orthorhombic CeNi2Al5 (Immm) | DFT (r2SCAN) | elastic tensor component C11 196 GPa | elastic tensor component C12 70.6 GPa | elastic tensor component C13 37.1 GPa | elastic tensor component C22 189 GPa | elastic tensor component C23 71.7 GPa | elastic tensor component C33 169 GPa
rhombohedral Ba3V2Se8 (R-3m), (10-11) facet, half a plane of Ba termination above BaSe | r2SCAN+rVV10 | tensile surface stress τ averaged over in-plane directions 0.2 N/m
monoclinic MgTiFeRu2Rh3B2 (P2/m) | DFT (r2SCAN) | shear modulus 110 GPa | Young's modulus of elasticity 283 GPa
monoclinic Ca2BiSbO6 (P2_1/m) | r2SCAN shifted to the HSE06 gap | computed excess of the optical onset over the energy gap 1.39 eV | direct absorption onset at α = 10 μm⁻¹ 3.37 eV | direct absorption coefficient at 589 nm 0.033 per μm | theoretical maximum power conversion efficiency of a 0.5 μm thick solar cell from direct absorption 2.5 %
hexagonal Tm3Mn3Ga2Si (P-62m) | DFT (r2SCAN) (remark: 4f moments left out) | max. atomic moment 3.79 μ_B | μ_0M 0.00 T | spin polarization ratio at the Fermi energy (absolute value) 0.00 % | energetic preference for ferromagnetism over the lowest-lying alternative ordering -144 meV per magnetic atom
cubic ordered Mg0.5Zn0.5InF3 (Fm-3m) | DFT (r2SCAN) | Fröhlich coupling constant α for electrons 3.70 | E_b (electron polaron) 140 meV | e⁻ polaron eff. mass 1.2 m₀ | hole polaron coupling constant (Froehlich alpha) 6.80 | average energy of the polar longitudinal-optic modes 36 meV
orthorhombic Pd6Au5Te (Immm) | DFT (r2SCAN) | density of states at the Fermi energy 0.33 per eV per atom
BaRh8Ga6Bi2 (P4/mmm) | DFT (r2SCAN) | volume 17 Å^3/atom